DFT results

We ran MACE-MPA-0 (machine-learned potential) on S2 Se1 Zn3 (P3m1, trigonal) and found that its volume of the conventional unit cell (12 atoms) is 256.5 Å³ and its volume per atom is 21.37 Å³.
We ran r2SCAN+D4 on S1 Sc1 Te2 (Cmcm, orthorhombic) and found that its volume of the conventional unit cell is 405.9 Å³ and its number of formula units Z is 4.
We ran DFT (r2SCAN) on NaLiH4O2BrI (Pm) and found that its volume of the conventional unit cell (10 atoms) is 158.3 Å³.
We ran DFT (LDA) on Ag2 Al4 Co1 Ta1 (P4/mmm, tetragonal) and found that its volume of the conventional unit cell is 117.9 Å³ and its number of atoms in the cell is 8.
When Fe4 Pd1 Rh1 (P3m1, trigonal) is calculated with DFT (r2SCAN), the volume of the conventional unit cell is 78.48 Å³, the number of atoms in the cell is 6 and the volume per atom is 13.08 Å³.
We ran LAK on CsSnO6I (P312) and found that its volume of the conventional unit cell is 165.9 Å³, its number of formula units Z is 1 and its volume per atom is 18.43 Å³.
When Cr1 Mo1 N2 (Pmm2, orthorhombic) is calculated with vdW-DF-cx, the volume of the conventional unit cell is 36.07 Å³, the number of formula units Z is 1 and the volume per atom is 9.017 Å³.
We ran rVV10 on niobium(IV) fluoride (NbF4) (I4/mmm, tetragonal) and found that its volume of the conventional unit cell is 134.1 Å³ and its number of atoms in the cell is 10.
When SrCd2TeO6 (R-3) is calculated with hybrid DFT (HSE06), the volume of the conventional unit cell (hexagonal axes) is 416.8 Å³ and the number of atoms in the cell is 30.
When Ti6CN2 (P-31m) is calculated with MACE-MPA-0 (machine-learned potential), the volume of the conventional unit cell (Z = 1) is 114.0 Å³.
When Rb2NaMnCl6 (P21/c) is calculated with r2SCAN+U, the volume of the conventional unit cell is 535.6 Å³, the number of formula units Z is 2 and the volume per atom is 26.78 Å³.
When La1 Mo1 O6 Sb1 (Pnna, orthorhombic) is calculated with DFT (r2SCAN), the volume of the conventional unit cell (36 atoms) is 531.7 Å³.
When ordered Zr0.5Ti0.5S2 (Pc, monoclinic) is calculated with DFT (PBE), the volume of the conventional unit cell (12 atoms) is 227.2 Å³.
We ran hybrid DFT (HSE06) on Au1 Sn1 (Pm-3m, cubic) and found that its volume of the conventional unit cell (Z = 1) is 43.69 Å³.
When B1 Cl1 N2 Sr2 (Pnma, orthorhombic) is calculated with DFT (r2SCAN), the volume of the conventional unit cell (24 atoms) is 479.0 Å³ and the volume per atom is 19.96 Å³.
When IrPdGe2 (Pmc21) is calculated with optB88-vdW, the volume of the conventional unit cell is 132.2 Å³ and the number of atoms in the cell is 8.
When Hf3 Pt1 S8 (P-3m1, trigonal) is calculated with vdW-DF2, the volume of the conventional unit cell is 283.3 Å³ and the number of atoms in the cell is 12.
We ran DFT (r2SCAN) on Zr3TlC (Pm-3m) and found that its volume of the conventional unit cell (Z = 1) is 95.50 Å³ and its volume per atom is 19.10 Å³.
When Ca4BiTeSBr (I-4m2) is calculated with DFT (PBEsol), the volume of the conventional unit cell is 459.2 Å³, the number of formula units Z is 2 and the volume per atom is 28.70 Å³.
We ran BEEF-vdW on ordered MgNbI0.5Br3.5 (Cm, monoclinic) and found that its volume of the conventional unit cell (24 atoms) is 705.3 Å³.
When Pb3MgSe4 (R-3m) is calculated with GFN1-xTB (tight binding), the volume of the conventional unit cell (hexagonal axes, 24 atoms) is 587.7 Å³.
When iron pyrite (FeS2) is calculated with DFT (PBEsol), the volume of the conventional unit cell is 151.3 Å³, the number of formula units Z is 4 and the volume per atom is 12.61 Å³.
We ran DFT (PBEsol) on Ag1 B4 Bi2 Hf3 (P-6m2, hexagonal) and found that its volume of the conventional unit cell (10 atoms) is 157.9 Å³.
We ran r2SCAN+D4 on Al1 Ga1 Mg1 Se4 (I-4, tetragonal) and found that its volume of the conventional unit cell (Z = 2) is 352.7 Å³.